DFT results

SrSn2As2 (R-3m); r2SCAN; bulk modulus: 44 GPa
BaAg2GeTe3Se (P1); r²SCAN+rVV10; elastic constant (C44): 12.1 GPa; elastic constant (C55): 13.3 GPa; elastic constant (C66): 14.0 GPa; elastic constant (C14): -4.3 GPa; elastic constant (C15): 7.2 GPa; elastic constant (C16): -8.0 GPa
tetragonal CaNbRu2 (No. 123); r2SCAN; quadrupole coupling size (Nb): 15.0 MHz; highest NQR line (Nb): 2.50 MHz; field gradient Vzz (Ru): 1.93 ×10²¹ V/m²; field gradient's asymmetry (Ru): 0.00; quadrupole coupling size (Ru): 21.5 MHz; highest NQR line (Ru): 6.45 MHz
brownmillerite-type Sr2MnAlO5, T/K = 300; r²SCAN+U; median free path (heat carriers): 18 nm; median speed (heat carriers): 3.4 km/s; median lifetime (heat carriers): 5.2 ps
monoclinic Ni8CuB2 (No. 12); r2SCAN; quadrupole coupling size (B): 0.319 MHz; highest NQR line (B): 0.169 MHz
orthorhombic SrGaO(BO3) (No. 55); r2SCAN; r2SCAN gap without the coupling: 4.44 eV
hexagonal TiNiSi (No. 186); PET-OMat-S (machine-learned potential); lowest optical phonon at the zone centre (negative if imaginary): 163.0 cm⁻¹
CoP2O6 (C2/c); r²SCAN+U; energy above hull: 0.0 meV/atom; density: 3.50 g/cm³